First-principles data

AcCO [C2/m, No. 12] by r²SCAN -> per-atom electron population of the occupied Ac(6d) states 1.2, occupied Ac 6d band centre relative to the VBM -1.72 eV, per-atom electron population of the occupied Ac(5f) states 0.4, occupied Ac 5f band centre relative to the VBM -1.19 eV, per-atom electron population of the occupied C(2p) states 2.8, occupied C 2p band centre relative to the VBM -1.41 eV
CaYO₂(O₂) [Cm, No. 8] by r2SCAN and HSE06 (remark: signs depend on the cell's orientation) -> piezoelectric constant d31 0.4 pC/N, piezoelectric constant d32 0.7 pC/N, piezoelectric constant d33 -1.6 pC/N, piezoelectric constant d35 -2.1 pC/N